{"compound": "SnGe2Si", "space_group": "I-42d, No. 122", "method": "DFT-r2SCAN", "total magnetic moment [μB per formula unit]": 0.00}
{"compound": "Nb2GaN", "space_group": "P6_3/mmc, No. 194", "method": "DFT-r2SCAN", "total spin moment per formula unit [μB]": 0.00}
{"compound": "Hf27Zr26RuN54", "space_group": "P-1", "method": "DFT-r2SCAN", "total spin moment per formula unit [μB]": 0.00}
{"compound": "MnFe2PtNi2", "space_group": "P4mm, No. 99", "method": "DFT-HSE06", "remark": "not the ground state; doubtful: the cells may be in different spin or electronic states, so their differences needn't come from the stated change", "net magnetic moment [μB/formula unit]": 12.35}
{"compound": "Mn2Al3Si3O11(OH)3", "space_group": "P21/m", "method": "rVV10", "remark": "in its own antiferromagnetic order", "net magnetic moment [μB per formula unit]": 0.00}
{"compound": "CrMnV2O7", "space_group": "C2, No. 5", "method": "DFT (LDA)", "remark": "another spin order may be lower", "magnetic moment [μB per formula unit]": 9.00}
{"compound": "CsCuPoTe2Se", "space_group": "P2_12_12_1, No. 19", "method": "r2SCAN+rVV10", "total spin moment per formula unit [μB]": 0.00}
{"compound": "Cs2AlCrF6", "space_group": "Fm-3m, No. 225", "method": "r2SCAN+U", "remark": "the magnetic order is undecided", "net moment per formula unit [μB]": 5.0}
{"compound": "CuZnO2", "space_group": "P-4m2, No. 115", "method": "DFT-PBE", "net moment per formula unit [μB]": 0.86}
{"compound": "V9Ga10Al2", "space_group": "C2/m, No. 12", "method": "DFT-PBE", "total magnetic moment per formula unit [μB]": 0.00}
{"compound": "LiTl2Pu3O12", "space_group": "C2/m", "method": "r2SCAN+U", "net moment [μB per formula unit]": 1.00}
{"compound": "MnFePt6", "space_group": "P4/mmm, No. 123", "method": "revTPSS", "net magnetic moment [μB per formula unit]": 8.79}
{"compound": "RhSeSO8", "space_group": "Cm", "method": "r2SCAN-L", "remark": "another spin order may be lower", "net moment per formula unit [μB]": 1.00}
{"compound": "InAl2P3", "space_group": "P6_1, No. 169", "method": "DFT-HSE06", "magnetic moment [μB per formula unit]": 0.00}
{"compound": "Ta2V3S8", "space_group": "C2/m", "method": "DFT-r2SCAN", "remark": "the magnetic order is undecided", "total magnetic moment [μB per formula unit]": 3.00}
{"compound": "KMoIn2F6", "space_group": "Fm-3m, No. 225", "method": "DFT (LDA)", "remark": "another spin order may be lower", "magnetic moment [μB per formula unit]": 3.0}
{"compound": "Ti3ON", "space_group": "R-3, No. 148", "method": "DFT-r2SCAN", "total magnetic moment [μB per formula unit]": 0.00}
{"compound": "Lu3ScV4O16", "space_group": "C222, No. 21", "method": "PBE+U", "net magnetic moment [μB per formula unit]": 0.00}
{"compound": "Ca3BiVO7", "space_group": "I4mm", "method": "rSCAN", "remark": "another spin order may be lower", "net magnetic moment per formula unit [μB]": 0.98}
{"compound": "Sr2UCuAgS5", "space_group": "Cm", "method": "DFT-HSE06", "remark": "another spin order may be lower", "magnetic moment per formula unit [μB]": 2.0}
{"compound": "Mg8Al15OsO32", "space_group": "R-3m, No. 166", "method": "DFT-r2SCAN", "remark": "the magnetic order is undecided", "magnetic moment per formula unit [μB]": 1.00}
{"compound": "Na2Hf9N12", "space_group": "C2/m", "method": "DFT-r2SCAN", "total magnetic moment [μB per formula unit]": 0.00}
{"compound": "Ho3Ni6Ga2", "space_group": "Im-3m, No. 229", "method": "DFT-r2SCAN", "remark": "4f moments left out", "total magnetic moment [μB/formula unit]": 0.00}
{"compound": "CON2S2", "space_group": "C2/c, No. 15", "method": "HSE06+D3", "total magnetic moment per formula unit [μB]": 0.00}
{"compound": "alpha-Na2MgPb", "method": "r2SCAN+rVV10", "total magnetic moment per formula unit [μB]": 0.00}
{"compound": "KBiF4", "space_group": "R-3m", "method": "DFT-PBEsol", "magnetic moment [μB per formula unit]": 0.00}
{"compound": "TiTa2Sn", "space_group": "P4/nmm, No. 129", "method": "DFT-r2SCAN", "magnetic moment per formula unit [μB]": 0.00}
{"compound": "Ca8La8Mn7Fe8HfO48", "space_group": "P1, No. 1", "method": "r2SCAN+U", "total spin moment [μB per formula unit]": 61.00}
{"compound": "tr6-calcium digermanide", "method": "r2SCAN+rVV10", "total spin moment [μB/formula unit]": 0.00}
{"compound": "K2Mn2C12O12·2H2O", "space_group": "P21/c", "method": "r2SCAN+rVV10", "net moment [μB/formula unit]": 0.00}
{"compound": "Hf4VC3P2", "space_group": "P-3m1", "method": "DFT-r2SCAN", "total spin moment [μB/formula unit]": 0.00}
{"compound": "Li2MnOSe", "space_group": "Pmma, No. 51", "method": "DFT-r2SCAN", "magnetic moment [μB per formula unit]": 0.00}